First-principles data

RuPdP (space group F-43m) by r2SCAN+rVV10 -> unit-cell volume 170.9 Å³, number of formula units Z 4
CsK₂MnSe₄ (space group I4̄2m) by HSE06 hybrid DFT -> unit-cell volume 605.9 Å³, number of formula units Z 2
Y4CS3 (space group I4/mmm) by r2SCAN meta-GGA -> unit-cell volume (Z = 2) 322.9 Å³, volume per atom 20.18 Å³
HgZn₂SiS₅ (space group P1) by r2SCAN+rVV10 -> unit-cell volume (9 atoms) 188.7 Å³